Al(HPO4)(H2PO4)·4H2O (P21) by r²SCAN with spin–orbit coupling -> VB spin splitting 2 meV, conduction-band spin splitting 0.00 meV
LiGaI3 (P21/m) by r²SCAN with spin–orbit coupling -> VB spin splitting 0.00 meV, valence-band spin-splitting strength α_v 0.00 eV Å, conduction-band spin splitting 0.00 meV, conduction-band spin-splitting coefficient α 0.00 eV Å
C17H14O4 (P-1) by r²SCAN with spin–orbit coupling -> VB spin splitting 0.00 meV, valence-band spin-splitting strength α_v 0.00 eV Å, conduction-band spin splitting 0.00 meV, conduction-band spin-splitting coefficient α 0.00 eV Å
CsCaBr3 (I4/mcm) by r²SCAN with spin–orbit coupling -> VB spin splitting 0.00 meV, valence-band spin-splitting strength α_v 0.00 eV Å, conduction-band spin splitting 0.00 meV, conduction-band spin-splitting coefficient α 0.00 eV Å
GeSi2As3 (C2/m) by r²SCAN with spin–orbit coupling -> VB spin splitting 0.00 meV, valence-band spin-splitting strength α_v 0.00 eV Å, conduction-band spin splitting 0.00 meV, conduction-band spin-splitting coefficient α 0.00 eV Å
K3BAs2 (C2/c) by r²SCAN with spin–orbit coupling -> VB spin splitting 0.00 meV, valence-band spin-splitting strength α_v 0.00 eV Å, conduction-band spin splitting 0.00 meV, conduction-band spin-splitting coefficient α 0.00 eV Å
Na4Ra3P4 (Immm) by r²SCAN with spin–orbit coupling -> VB spin splitting 0.00 meV, valence-band spin-splitting strength α_v 0.00 eV Å, conduction-band spin splitting 0.00 meV, conduction-band spin-splitting coefficient α 0.00 eV Å
C16H14MnN3O4 (P-1) by r²SCAN with spin–orbit coupling -> VB spin splitting 0.00 meV, valence-band spin-splitting strength α_v 0.00 eV Å, conduction-band spin splitting 0.00 meV, conduction-band spin-splitting coefficient α 0.00 eV Å
ZnAu2F8 (P4/mcc) by r²SCAN with spin–orbit coupling -> VB spin splitting 0.00 meV, valence-band spin-splitting strength α_v 0.00 eV Å, conduction-band spin splitting 0.00 meV, conduction-band spin-splitting coefficient α 0.00 eV Å
AcCdPO (P4/nmm) by r²SCAN with spin–orbit coupling -> VB spin splitting 0.00 meV, valence-band spin-splitting strength α_v 0.00 eV Å, conduction-band spin splitting 0.00 meV, conduction-band spin-splitting coefficient α 0.00 eV Å
Na2ZrPoO6 (R-3) by r²SCAN with spin–orbit coupling -> VB spin splitting 0.00 meV, valence-band spin-splitting strength α_v 0.00 eV Å, conduction-band spin splitting 0.00 meV, conduction-band spin-splitting coefficient α 0.00 eV Å
HfZr3O8 (P1) by r²SCAN with spin–orbit coupling -> VB spin splitting 0.00 meV, conduction-band spin splitting 32 meV
W(BO3)2 (C2/m) by r²SCAN with spin–orbit coupling -> VB spin splitting 0.00 meV, valence-band spin-splitting strength α_v 0.00 eV Å, conduction-band spin splitting 0.00 meV, conduction-band spin-splitting coefficient α 0.00 eV Å
K3Na2GaBr6 (C2/m) by r²SCAN with spin–orbit coupling -> VB spin splitting 0.00 meV, valence-band spin-splitting strength α_v 0.00 eV Å, conduction-band spin splitting 0.00 meV, conduction-band spin-splitting coefficient α 0.00 eV Å
Na3BaSr2Sb3 (Amm2) by r²SCAN with spin–orbit coupling -> VB spin splitting 0.00 meV, valence-band spin-splitting strength α_v 0.16 eV Å, conduction-band spin splitting 0.00 meV
SnH5C2PO3 (Cc) by r²SCAN with spin–orbit coupling -> VB spin splitting 2 meV, conduction-band spin splitting 10 meV